Calculated properties

Compound & Symmetry & System & Method & Remark & E$_{f}$ [eV/atom] \\
\hline
cubic Fr$_{2}$YInI$_{6}$ & Fm-3m & - & r2SCAN+rVV10 & - & -1.4 \\
HfNiPtAl & F-43m & - & r2SCAN & - & -0.9 \\
Na6(XeO6)(O2) & R-3 & - & r2SCAN & - & -0.8 \\
Sr2.238Ca0.762SnO & Pm-3m & random alloy & r2SCAN+rVV10 & - & -1.8 \\
hexagonal Hf$_{2}$FeN & P6$_{3}$/mmc & - & r2SCAN & - & -0.8 \\
monoclinic ZrAg$_{4}$As$_{3}$ & P2$_{1}$/m & - & r2SCAN+rVV10 & - & -0.3 \\
monoclinic Cs$_{2}$NaVO$_{4}$ & P2$_{1}$/m & - & r2SCAN & - & -2.4 \\
Li5ReN4 & Pmmn & - & r2SCANh & - & -0.8 \\
In7N2P5 & R3m & - & HSE06 & doubtful: it includes the strain energy of another functional's geometry & -0.1 \\
trigonal In$_{5}$O$_{2}$ & P-3m1 & - & r2SCAN & - & -0.8 \\
YbP & Fm-3m & - & B3LYP & - & -1.3 \\
tetragonal TbCoSi & P4/nmm & - & r2SCAN & - & -0.7 \\
orthorhombic HfTaMo$_{2}$C$_{4}$ & Cmmm & - & PBEsol & - & -0.4 \\
triclinic YLu$_{3}$S$_{8}$ & P1 & - & AM05 & doubtful: it includes the strain energy of another functional's geometry & -1.6 \\
cubic Y$_{6}$In$_{2}$ON & Fm-3m & - & r2SCAN & - & -1.4 \\
tetragonal NaLaHf$_{2}$O$_{6}$ & P4/mmm & - & r2SCAN & doubtful & -3.6 \\